| Formula | Space group | Method | Result |
|---|---|---|---|
| Fe3Co3Ni | I4mm | r²SCAN | unit cell volume 157.3 Å³; number of formula units Z 2 |
| TaNbCo<sub>2</sub>Al<sub>4</sub> | P-4m2 | OFR2 | unit cell volume 114.6 Å³; number of formula units Z 1 |
| ZrTiBi | I4/mmm | r²SCAN | unit cell volume (Z = 4) 264.0 Å³ |
| CsAgHgSe<sub>2</sub> | I-4m2 | PBEsol+D3(BJ) | unit cell volume 260.6 Å³; number of atoms in the cell 10 |